Within HSE06, ordered Hf2In0.5Al0.5 (P-6m2) is found to have a volume of the conventional unit cell (6 atoms) of 125.4 Å³. CaPdGa2Sn (Fmm2) was studied in r2SCAN, where its volume of the conventional unit cell equals 423.1 Å³, its number of formula units Z equals 4 and its volume per atom equals 21.15 Å³. Within r2SCAN, Sr7Ni2Pd15 (P-3m1) is found to have a volume of the conventional unit cell (24 atoms) of 466.1 Å³. CaCu3SiGe3O12 (R-3) was studied in GAM, where its volume of the conventional unit cell (hexagonal axes) equals 582.3 Å³ and its number of atoms in the cell equals 60.